[r2SCAN] La(SeO₄)Cl [C2/m, #12]: conduction-band density-of-states effective mass = 2.8 m0, N_c at 300 K = 1.1e+20 per cm³, gap to the next-higher conduction band = 0.45 eV, valence-band hole effective mass = 2.0 m0, m_h* (DOS) = 9.4 m0, valence-band effective DOS at 300 K = 7.2e+20 per cm³
[MS2] YIrInGa₄ [P4/mmm, #123] (remark: doubtful: it includes the strain energy of another functional's geometry): formation energy per atom = -0.57 eV atom⁻¹
[r²SCAN+rVV10] C12H15N3O7S [P21]: mean Bader atomic volume of carbon = 8.8 Å3, mean Bader atomic volume of hydrogen = 4.0 Å3, mean Bader atomic volume of oxygen = 17.7 Å3, mean Bader atomic volume of nitrogen = 14.6 Å3, mean Bader atomic volume of sulfur = 5.1 Å3
[r²SCAN+rVV10] nickel bismuthide (NiBi) [Cmcm, #63]: V/N = 18.4 Å³ per atom
[PBEsol] Hf₂Mo [P-3m1, #164]: V/N = 18.9 Å³ per atom
[r²SCAN+U] Ba₂Mn(AsO₄)₂ [P-1, #2]: formation energy per atom = -2.29 eV atom⁻¹
[r²SCAN+rVV10 with HSE06 band edges] Y2TeSe2 [Immm], Fe on Y's site, in the growth that favours it most: defect formation energy E^f for a mid-gap Fermi level = 1.65 eV
[r²SCAN shifted to the HSE06 gap] BiMgGaS4 [Imma]: refractive index along the a axis at 589 nm = 3.13, RI at 589 nm (along b) = 3.26, refractive index along the c axis at 589 nm = 3.30